Computed values

[r2SCAN] orthorhombic calcium lanthanum nitride Ca3La2N4 [Pnnm]: unit cell volume = 318.4 Å³, number of atoms in the cell = 18, volume per atom = 17.69 Å³
[PET-OMAD-S (machine-learned potential)] orthorhombic SnAl2 intermetallic [Pnnm] (remark: doubtful: it relaxed to a cell whose proportions differ from the given one's by over 8%): unit cell volume (Z = 2) = 139.3 Å³, volume per atom = 23.21 Å³
[r2SCAN+rVV10] Bi4Se2S [R-3m]: unit cell volume (hexagonal axes) = 628.3 Å³, number of formula units Z = 3
[PBE] Li2ScTiRh4 [R-3m]: unit cell volume (hexagonal axes) = 343.2 Å³, number of formula units Z = 3
[HSEsol] cubic Ti6SiAs [Pm-3]: unit cell volume = 120.4 Å³, number of formula units Z = 1, volume per atom = 15.05 Å³
[r2SCAN] triclinic Ni6Ir intermetallic [P-1]: unit cell volume (Z = 3) = 234.8 Å³
[PBEsol] orthorhombic Cu2GeTe3 [Cmc2_1]: unit cell volume = 629.3 Å³, number of formula units Z = 4
[PBEsol] monoclinic yttrium scandium indium selenide Y2ScIn3Se6 [C2/m] (remark: doubtful: it relaxed to a cell whose proportions differ from the given one's by over 8%): unit cell volume = 627.9 Å³, number of atoms in the cell = 24, volume per atom = 26.16 Å³
[r2SCAN] rhombohedral CaGeF6 [R-3]: unit cell volume (hexagonal axes, 24 atoms) = 344.6 Å³, volume per atom = 14.36 Å³
[PET-OMAD-S (machine-learned potential)] rhombohedral Zr4SeS7 [R3m]: unit cell volume (hexagonal axes) = 821.4 Å³, number of atoms in the cell = 36
[LDA] orthorhombic In2AlAs2Sb [Imm2]: unit cell volume (12 atoms) = 329.0 Å³
[PET-MAD-S 1.6 (machine-learned potential)] tetragonal SnSc2S2Te2 [I-4m2]: unit cell volume = 369.3 Å³, number of formula units Z = 2, volume per atom = 26.38 Å³
[rVV10] hexagonal RePBr [P-6m2]: unit cell volume = 115.0 Å³, number of formula units Z = 2
[r2SCAN+SOC] tetragonal ScAuAg2 intermetallic [P4mm]: unit cell volume (Z = 1) = 73.30 Å³, volume per atom = 18.32 Å³
[HSE06] tetragonal barium silver silicide BaAg2Si2 [I4/mmm]: unit cell volume (Z = 2) = 218.4 Å³, volume per atom = 21.84 Å³
[PET-OMAD-S (machine-learned potential)] 24R-ZnS [R3m]: unit cell volume (hexagonal axes) = 922.7 Å³, number of atoms in the cell = 48, volume per atom = 19.22 Å³
[SevenNet-0 (machine-learned potential)] rhombohedral gallium aluminum oxide GaAlO3 [R32]: unit cell volume (hexagonal axes, 30 atoms) = 282.3 Å³
[r2SCAN] hexagonal RaEuSi4N7 [P6_3mc]: unit cell volume = 325.0 Å³, number of atoms in the cell = 26
[r2SCAN+D3(BJ)] rhombohedral gallium sulfide GaS [R-3m]: unit cell volume (hexagonal axes, 12 atoms) = 259.0 Å³, volume per atom = 21.58 Å³
[r2SCAN] tetragonal Pt2Ni2Ru3Rh intermetallic [I4mm]: unit cell volume = 212.3 Å³, number of atoms in the cell = 16, volume per atom = 13.27 Å³
[r2SCAN] tetragonal lanthanum hafnium oxide La4Hf2O [I4/mmm]: unit cell volume (Z = 2) = 413.9 Å³
[PBE] hcp Ir [P63/mmc]: unit cell volume (2 atoms) = 29.16 Å³
[r2SCAN] double perovskite Cs2AgInBr6 [Fm-3m]: unit cell volume = 1355 Å³, number of formula units Z = 4
[r2SCAN] Y2Zr3N6 [C2/m]: unit cell volume (Z = 2) = 310.6 Å³